r2SCAN+rVV10 run on glassy HfO2–Al2O3 (83.7 mol% HfO2, 16.3 mol% Al2O3) (remark: a learned potential made the glass) finished: Cahill–Pohl κ_min at 300 K = 1.0 W/m·K, Cahill-Pohl minimum thermal conductivity at high temperature = 1.2 W/m·K, longitudinal speed of sound = 5.31 km s⁻¹, transverse sound speed cT = 2.83 km s⁻¹
r2SCAN+rVV10 run on glassy Si0.95B0.05O0.07N1.27 (remark: a learned potential made the glass) finished: Cahill–Pohl κ_min at 300 K = 1.6 W/m·K, Cahill-Pohl minimum thermal conductivity at high temperature = 2.4 W/m·K, longitudinal speed of sound = 9.94 km s⁻¹, transverse sound speed cT = 5.69 km s⁻¹
r2SCAN+rVV10 run on glassy TiO2-ZrO2 (molar ratio 61:39) (remark: a learned potential made the glass) finished: Cahill–Pohl κ_min at 300 K = 1.1 W/m·K, Cahill-Pohl minimum thermal conductivity at high temperature = 1.4 W/m·K, longitudinal speed of sound = 6.27 km s⁻¹, transverse sound speed cT = 3.14 km s⁻¹
r2SCAN+rVV10 run on glassy SnO2–SiO2–ZrO2–In2O3 (45.2 mol% SnO2, 25.8 mol% SiO2, 21.5 mol% ZrO2, 7.5 mol% In2O3) (remark: a learned potential made the glass) finished: Cahill–Pohl κ_min at 300 K = 0.96 W/m·K, Cahill-Pohl minimum thermal conductivity at high temperature = 1.1 W/m·K, longitudinal speed of sound = 5.25 km s⁻¹, transverse sound speed cT = 2.67 km s⁻¹
r2SCAN+rVV10 run on amorphous La31Ge27Ti27Ta15 oxide (remark: a learned potential made the glass) finished: Cahill–Pohl κ_min at 300 K = 0.87 W/m·K, Cahill-Pohl minimum thermal conductivity at high temperature = 0.96 W/m·K, longitudinal speed of sound = 4.84 km s⁻¹, transverse sound speed cT = 2.49 km s⁻¹
r2SCAN+rVV10 run on glassy Si0.75N0.25 (density 2.549 g/cm³) (remark: a learned potential made the glass) finished: Cahill–Pohl κ_min at 300 K = 1.2 W/m·K, Cahill-Pohl minimum thermal conductivity at high temperature = 1.6 W/m·K, longitudinal speed of sound = 8.34 km s⁻¹, transverse sound speed cT = 4.76 km s⁻¹
r2SCAN+rVV10 run on glassy Ga7Te78Se15 (at.%) (remark: a learned potential made the glass; its conductivities tend to be high) finished: Cahill–Pohl κ_min at 300 K = 0.23 W/m·K, Cahill-Pohl minimum thermal conductivity at high temperature = 0.23 W/m·K, longitudinal speed of sound = 2.13 km s⁻¹, transverse sound speed cT = 1.15 km s⁻¹
r2SCAN+rVV10 run on glassy Ga15Sb13Te72 (at.%) (remark: a learned potential made the glass; its conductivities tend to be high) finished: Cahill–Pohl κ_min at 300 K = 0.24 W/m·K, Cahill-Pohl minimum thermal conductivity at high temperature = 0.25 W/m·K, longitudinal speed of sound = 2.27 km s⁻¹, transverse sound speed cT = 1.21 km s⁻¹
r2SCAN+rVV10 run on amorphous Hf76Ta17Zr7 oxide (remark: a learned potential made the glass) finished: Cahill–Pohl κ_min at 300 K = 0.91 W/m·K, Cahill-Pohl minimum thermal conductivity at high temperature = 1.0 W/m·K, longitudinal speed of sound = 4.76 km s⁻¹, transverse sound speed cT = 2.47 km s⁻¹
r2SCAN+rVV10 run on glassy Al2O3–B2O3–SiO2 (49.5 mol% Al2O3, 37.4 mol% B2O3, 13.1 mol% SiO2) (remark: a learned potential made the glass) finished: Cahill–Pohl κ_min at 300 K = 1.3 W/m·K, Cahill-Pohl minimum thermal conductivity at high temperature = 1.6 W/m·K, longitudinal speed of sound = 6.77 km s⁻¹, transverse sound speed cT = 3.80 km s⁻¹